Task: estimate the r2SCAN+rVV10 result for BaInP₂Rb (space group C2/m).
Answer: cell volume V (Z = 4) 652.4 Å³ and volume per atom 32.62 Å³

Task: estimate the vdW-DF2 result for ordered Ca₂Sn₀.₅Ge₀.₅Te₃ (space group C2/m).
Answer: cell volume V 832.2 Å³ and number of atoms in the cell 24

Q: What does LDA give for Cl₆K₂RbSc (space group R-3)?
A: The cell volume V (hexagonal axes) is 877.2 Å³ and the number of atoms in the cell is 30.

Task: estimate the r²SCAN result for Br₂Cl₄Rb₂Zr (space group I4/m).
Answer: cell volume V 567.8 Å³, number of formula units Z 2 and volume per atom 31.54 Å³

Q: What does r²SCAN give for B₃O₆Tm (space group Ibam)?
A: The cell volume V (40 atoms) is 379.2 Å³.

Task: estimate the HSE12s result for Au2AgZn (space group P4/mmm).
Answer: cell volume V (4 atoms) 67.19 Å³

Q: What does r²SCAN give for Hf₆STe₂ (space group P-3m1)?
A: The cell volume V (Z = 1) is 197.6 Å³.

Task: estimate the r²SCAN result for Nb₁₄SbW (space group Cmmm).
Answer: cell volume V (32 atoms) 576.6 Å³

Q: What does r2SCAN+D3 give for tetragonal O₄PY?
A: The cell volume V is 284.6 Å³ and the number of atoms in the cell is 24.

Q: What does GGA-PBEsol give for BrCdI₅InRb (space group P1)?
A: The cell volume V (Z = 1) is 384.4 Å³.

Task: estimate the GGA-PBEsol result for RhTe₂ (space group Pnnm).
Answer: cell volume V 140.6 Å³ and number of atoms in the cell 6

Task: estimate the r²SCAN result for NaLa2CuGa2Ta2O12 (space group P42/n).
Answer: cell volume V (Z = 2) 468.0 Å³

Q: What does GGA-PBEsol give for MgPd₄Sn₂Sr (space group R-3m)?
A: The cell volume V (hexagonal axes, Z = 3) is 469.8 Å³.

Task: estimate the r2SCAN+U result for FeMg₂O₄ (space group Cmmm).
Answer: cell volume V 142.5 Å³ and number of formula units Z 2

Q: What does HSE give for PSi₃Ta₄ (space group R-3m)?
A: The cell volume V (hexagonal axes) is 397.5 Å³, the number of atoms in the cell is 24 and the volume per atom is 16.56 Å³.

Q: What does AM05 give for KNa2ZnH5 (space group Immm)?
A: The cell volume V is 234.8 Å³, the number of formula units Z is 2 and the volume per atom is 13.04 Å³.

Task: estimate the GFN1-xTB (tight binding) result for 1T-Se₂W (space group P-3m1).
Answer: cell volume V 54.20 Å³ and number of atoms in the cell 3

Task: estimate the GGA-PBEsol result for NiTi (space group P21/m).
Answer: cell volume V (Z = 2) 53.14 Å³

Task: estimate the r2SCAN+U result for CuFeHf2O6 (space group Pc).
Answer: cell volume V 958.4 Å³ and number of atoms in the cell 80

Task: estimate the AM05 result for PS₄Sb (space group I-4).
Answer: cell volume V (Z = 2) 294.7 Å³ and volume per atom 24.56 Å³

Q: What does PET-OMat-S (machine-learned potential) give for Cs2HgSe2 (space group I4/mmm)?
A: The cell volume V (10 atoms) is 499.1 Å³.

Q: What does GGA-PBE give for CdSn₂Te₃ (space group P-3m1)?
A: The cell volume V (6 atoms) is 187.4 Å³ and the volume per atom is 31.24 Å³.

Task: estimate the r²SCAN result for In₃Zn₂ (space group P4/mbm).
Answer: cell volume V 218.2 Å³ and number of formula units Z 2

Task: estimate the rev-vdW-DF2 result for CsK2Br3 (space group Immm).
Answer: cell volume V (12 atoms) 483.9 Å³